{"compound": "rhombohedral Pt3PdSb8", "space_group": "No. 148", "method": "r²SCAN", "number of electrons in occupied 4d states per Pd atom": 9.2, "centre of gravity of the occupied Pd 4d states with respect to the Fermi energy [eV]": -3.84, "number of electrons in occupied 5d states per Pt atom": 8.9, "centre of gravity of the occupied Pt 5d states with respect to the Fermi energy [eV]": -3.98, "number of electrons in occupied 5s states per Sb atom": 1.7, "centre of gravity of the occupied Sb 5s states with respect to the Fermi energy [eV]": -9.40}
{"compound": "tetragonal Cu3GeO4", "space_group": "No. 121", "method": "r2SCAN+U", "magnetic moment on the oxygen atom [μB]": 0.06}
{"compound": "monoclinic FeBiLaCaO6", "space_group": "No. 7", "method": "r2SCAN+U", "shear elastic modulus [GPa]": 60.1, "elastic modulus [GPa]": 159, "transverse contraction ratio": 0.32, "density ρ [g/cc]": 6.69, "bulk modulus B [GPa]": 148, "universal anisotropy": 0.18}
{"compound": "cubic BiLiCs2Cl6", "space_group": "No. 225", "method": "r2SCAN+rVV10", "energy above the convex hull [meV per atom]": 0.0, "cohesive energy E_c [eV per atom]": 3.30, "density ρ [g/cc]": 3.99, "formation enthalpy with spin-orbit coupling [eV per atom]": -1.891}
{"compound": "hexagonal Cu3Ni2Y", "space_group": "No. 191", "method": "r²SCAN", "450 nm reflectance [%]": 60, "550 nm reflectance [%]": 60, "633 nm reflectance [%]": 57, "650 nm reflectance [%]": 58}
{"compound": "RaWO4", "space_group": "I41/a", "method": "r²SCAN", "energy above the convex hull [meV per atom]": 0.0, "cohesive energy E_c [eV per atom]": 6.29, "density ρ [g/cc]": 7.29, "formation enthalpy with spin-orbit coupling [eV per atom]": -2.815}
{"compound": "rhombohedral Pd6Sr2BAs", "space_group": "No. 166", "method": "r²SCAN", "magnitude of the B quadrupole coupling constant [MHz]": 0.151, "highest NQR transition frequency for B [MHz]": 0.075, "electric field gradient (EFG) V_zz at arsenic nuclei [×10²¹ V/m²]": -6.37, "η of the EFG at As": 0.00, "magnitude of the As quadrupole coupling constant [MHz]": 47.9, "highest NQR transition frequency for As [MHz]": 23.9}
{"compound": "monoclinic TiZrHf2N2", "space_group": "No. 6", "system": "(1+1) SL", "method": "r²SCAN", "V/N [Å^3/atom]": 15.0}
{"compound": "rhombohedral ScLa4Te5", "space_group": "No. 166", "method": "r2SCAN+rVV10", "elastic constant C11 [GPa]": 94.2, "elastic constant C12 [GPa]": 33.2, "elastic constant C13 [GPa]": 56.5, "elastic constant C33 [GPa]": 78.7, "elastic constant C44 [GPa]": 50.6, "elastic constant C14 [GPa]": 27.3}
{"compound": "grumiplucite (HgBi2S4)", "method": "HSE06 + SOC", "σ/τ (undoped, best-conducting axis, 900 K) [×10¹⁸ per Ω m s]": 0.0018, "second-largest eigenvalue of the σ/τ tensor at zero doping and 900 K [×10¹⁸ per Ω m s]": 0.0012, "undoped electrical conductivity over relaxation time along the third principal axis at 900 K [×10¹⁸ per Ω m s]": 0.00077}
{"compound": "hexagonal Ni2SrGe", "space_group": "No. 194", "method": "r²SCAN", "electrical resistivity of a square nanowire 8 nm wide at 300 K (r2SCAN, with any SOC correction) [uOhm cm]": 13.8, "r2SCAN Drude scattering time τ of electrons at 300 K, including any SOC correction [fs]": 14.7, "phonon-limited resistivity at 77 K from the Ziman formula (r2SCAN, including any spin-orbit correction) [uOhm cm]": 1.97, "plasma frequency (r2SCAN, with any SOC correction) [eV]": 5.39, "temperature coefficient of the phonon-limited resistivity at 300 K [% per K]": 0.356, "resistivity along the most resistive direction divided by that along the least resistive (r²SCAN, any spin-orbit correction included)": 15.59}
{"compound": "monoclinic ZrO2", "space_group": "P21/c", "system": "Ba on Zr's site", "method": "r²SCAN", "remark": "the host may rearrange around Ba_Zr(+2); the host may rearrange around Ba_Zr(+1); a lower state of Ba_Zr(+1) may be missing; a lower state of Ba_Zr(+2) may be missing", "trap level E_t − E_v (+2/+1) [eV]": -0.51}
{"compound": "wurtzite CdSe", "space_group": "P63mc", "method": "r2SCAN+rVV10 and r2SCAN", "Frohlich constant for electrons": 0.379, "polaron binding energy for electrons [meV]": 9.7, "electron polaron effective mass [mₑ]": 0.10, "hole Fröhlich coupling constant": 1.01, "hole polaron stabilization energy [meV]": 26, "average LO phonon energy [meV]": 26}
{"compound": "rhombohedral Ir12BaB6", "space_group": "No. 166", "method": "r²SCAN", "electronic density of states at the Fermi level N(E_F) [per eV per atom]": 0.69}
{"compound": "TiVSb", "space_group": "Pmmn", "method": "r²SCAN", "remark": "The state that began with all its spins parallel has lost its moments, and lies 78 meV per spin above this order in r2SCAN, which is far less than parallel spins do in the model. So its spins don't follow the model, and none of these values can be relied on", "AFM–PM transition temperature T_N [K]": 1080, "mean-field ordering temperature [K]": 1650, "Θ_CW [K]": -1490, "magnon energy bandwidth [meV]": 736, "spin-wave velocity along the fastest direction [km/s]": 270, "slowest spin-wave velocity v_sw [km/s]": 160}
{"compound": "K2Zn2Si8O19", "space_group": "C2", "system": "at 300 K", "method": "r²SCAN", "lattice thermal conductivity κ_l in the c direction [W/(m·K)]": 1.4}
{"compound": "orthorhombic RuW2HfO8(010)", "space_group": "No. 35", "system": "10.3 Å slab", "method": "GGA-PBEsol", "electronic DOS in a window of about ±0.2 eV centered on the Fermi energy [states/eV per atom]": 0.465}
{"compound": "tetragonal RuMg2RaH8", "space_group": "No. 131", "method": "r2SCAN + SOC", "spin splitting ΔE_VB [meV]": 0.00, "linear-in-k valence-band spin-splitting parameter [eV Å]": 0.00, "CB spin splitting [meV]": 0.00, "conduction-band spin-splitting coefficient α [eV Å]": 0.00}
{"compound": "monoclinic MoMgF6", "space_group": "No. 12", "system": "two-dimensional structure, 2L", "method": "rVV10", "cleavage energy E_cl [J/m2]": 0.31}
{"compound": "tetragonal TaK2RbTe4", "space_group": "No. 121", "method": "r2SCAN+rVV10 shifted to the HSE06 gap", "long-wavelength index of refraction": 2.39, "electronic contribution to the dielectric constant": 5.69, "refractive index n (λ = 589 nm)": 2.90, "double refraction at long wavelengths": 0.004, "589 nm birefringence": 0.039, "direct-transition absorption onset at α = 1 × 10⁴ cm⁻¹ [eV]": 1.91}
{"compound": "orthorhombic BiSnPt2", "space_group": "No. 59", "method": "r²SCAN", "450 nm reflectance [%]": 59, "550 nm reflectance [%]": 67, "633 nm reflectance [%]": 69, "650 nm reflectance [%]": 70}
{"compound": "tetragonal BiIn3Te4", "space_group": "No. 139", "method": "GGA-PBEsol", "heat of formation [eV per atom]": -0.24}
{"compound": "rhombohedral AlGeSe", "space_group": "No. 166", "method": "r2SCAN+rVV10", "calculated E_g (monolayer) [eV]": 1.27, "calculated minimum vertical band gap of the free-standing layer [eV]": 1.37}
{"compound": "hexagonal MoLuC2", "space_group": "No. 194", "method": "isotropic Eliashberg theory in r2SCAN", "r2SCAN superconducting transition temperature from isotropic Eliashberg theory [K]": 22.7}
{"compound": "BaLaPd2Ga2", "space_group": "P-3m1", "method": "r²SCAN", "maximum ρλ over the transport axes [×10⁻¹⁶ Ω m²]": 21.5}
{"compound": "monoclinic Ta2TiSr3O9", "space_group": "No. 12", "method": "r2SCAN+U", "Sr 4d projected DOS at the Fermi level (states/eV per Sr atom)": 0.033, "Ti 3d projected DOS at the Fermi level (states/eV per Ti atom)": 0.60, "Ta 5d projected DOS at the Fermi level (states/eV per Ta atom)": 0.58, "O 2p projected DOS at the Fermi level (states/eV per O atom)": 0.021}
{"compound": "monoclinic In5Ni2Zr2Hf2", "space_group": "No. 10", "method": "r²SCAN", "number of electrons in occupied 5s states per In atom": 1.1, "centre of gravity of the occupied In 5s states with respect to the Fermi energy [eV]": -6.08, "number of electrons in occupied 5p states per In atom": 2.2, "centre of gravity of the occupied In 5p states with respect to the Fermi energy [eV]": -3.05}
{"compound": "non-crystalline S0.49Ge0.3Te0.21", "method": "r2SCAN+rVV10", "remark": "a learned potential made the glass", "density ρ [g/cc]": 3.56}
{"compound": "Cu3Al2Se6", "space_group": "I-42d", "method": "r²SCAN", "Cu 3d projected DOS at the Fermi level (states/eV per Cu atom)": 0.73, "Al 3p projected DOS at the Fermi level (states/eV per Al atom)": 0.070, "Se 4p projected DOS at the Fermi level (states/eV per Se atom)": 0.85}
{"compound": "rhombohedral TaLi7O6", "space_group": "No. 146", "method": "r²SCAN", "shear elastic modulus [GPa]": 64.2, "elastic modulus [GPa]": 160, "transverse contraction ratio": 0.24, "density ρ [g/cc]": 4.22, "bulk modulus B [GPa]": 103, "universal anisotropy": 0.39}
{"compound": "rhombohedral Sn2Ge3", "space_group": "No. 160", "method": "HSE", "electronic DOS in a window of about ±0.4 eV centered on the Fermi energy [states/eV per atom]": 0.039}
{"compound": "triclinic Li2Cr5P4O16", "space_group": "No. 2", "method": "r2SCAN+U", "number of electrons in occupied 3d states per Cr atom": 4.4, "occupied Cr 3d band center relative to the valence band maximum [eV]": -1.65, "number of electrons in occupied 3p states per P atom": 1.1, "occupied P 3p band center relative to the valence band maximum [eV]": -7.64, "number of electrons in occupied 2p states per O atom": 5.1, "occupied O 2p band center relative to the valence band maximum [eV]": -5.41}